First-principles data

1. Ag₂CO₃ (P2₁/m, monoclinic): HSE06 + SOC intrinsic Seebeck coefficient along the direction of highest electrical conductivity at 900 K -351 uV/K, undoped Seebeck coefficient along the second-best conducting direction at 900 K 139 uV/K
2. amorphous tin-germanium-tellurium-selenium (13 at.% Sn, 41 at.% Ge, 19 at.% Te and 27 at.% Se): r2SCAN+rVV10 (remark: a learned potential made the glass) mass per unit volume 5.357 g/cm^3, Young's modulus of elasticity 31.662 GPa, average coordination number 3.093, bond length averaged over all bonds 2.650 Å, formation energy per atom -0.082 eV atom⁻¹